Crystal & Space group & Functional & Real dielectric function ε1(633 nm) & Imaginary part of the dielectric function at 633 nm \\
\hline
Li6PaO6 & R-3m & DFT-r2SCAN & 1.7 & 1.3 \\